First-principles data

Task: estimate the PBEsol result for tetragonal Cs$_2$SnPbI$_6$ (P4/m, #83).
Answer: volume of the conventional unit cell (Z = 1) 462.7 Å³

Q: What does PBE give for orthorhombic LiAuCu (Imma, #74)?
A: The unit cell volume is 196.8 Å³ and the number of atoms in the cell is 12.

Q: What does PET-MAD-S 1.6 (machine-learned potential) give for monoclinic Pb$_7$S$_5$Se$_2$ (C2/m, #12)?
A: The volume of the conventional unit cell is 771.3 Å³ and the number of atoms in the cell is 28.

Q: What does r²SCAN give for orthorhombic Zr$_2$MnIr$_2$CuAl$_2$ (Fmm2, #42)?
A: The cell volume V is 970.3 Å³ and the number of formula units Z is 8.

Q: What does PBEsol give for hexagonal MnNi (P-6m2, #187) (remark: not the ground state; doubtful)?
A: The unit cell volume (2 atoms) is 20.54 Å³ and the volume per atom is 10.27 Å³.

Q: What does r2SCAN+rVV10 give for Rb3Ag2SnCl9 (P-3m1)?
A: The cell volume V is 416.6 Å³ and the number of formula units Z is 1.

Q: What does r²SCAN give for Zr2Ru2SbTe (P-4m2)?
A: The unit-cell volume is 125.2 Å³, the number of formula units Z is 1 and the volume per atom is 20.87 Å³.

Q: What does AM05 give for hexagonal Zr$_4$B$_2$TeSe (P-6m2, #187)?
A: The volume of the conventional unit cell is 142.5 Å³, the number of atoms in the cell is 8 and the volume per atom is 17.81 Å³.

Task: estimate the LDA result for Lu2RhIr (Fm-3m).
Answer: cell volume 281.4 Å³, number of formula units Z 4 and volume per atom 17.59 Å³

Task: estimate the r²SCAN result for HgZnS2 (P3m1).
Answer: cell volume 90.47 Å³ and number of formula units Z 1

Task: estimate the PET-OMAD-S (machine-learned potential) result for GaIn2As2Sb (I-4m2).
Answer: unit cell volume (Z = 2) 339.6 Å³

Q: What does PBE give for tetragonal NaCuHfN$_2$ (P-4m2, #115)?
A: The unit cell volume (Z = 1) is 79.03 Å³.

Q: What does r2SCAN+rVV10 give for tetragonal KTlSe$_2$ (I4/mcm, #140)?
A: The cell volume V is 455.8 Å³ and the number of formula units Z is 4.

Task: estimate the r2SCANh result for alpha-Li2IrO3 (C2/m).
Answer: conventional cell volume (24 atoms) 211.0 Å³

Q: What does PBEsol give for Sr4LiAg3Te4F4 (I-42m)?
A: The unit cell volume (32 atoms) is 695.4 Å³.

Task: estimate the MS-B86bl result for Be2Ta (P6/mmm).
Answer: unit cell volume 34.27 Å³, number of atoms in the cell 3 and volume per atom 11.42 Å³